At the DFT-PBEsol level, MgZnSi2O6 (Cm) shows a unit-cell volume of 195.4 Å³, a number of atoms in the cell of 20 and a volume per atom of 9.770 Å³.

At the PET-MAD-S 1.6 (machine-learned potential) level, Bi4Pt3La3 (I-43d) shows a cell volume (40 atoms) of 1058 Å³.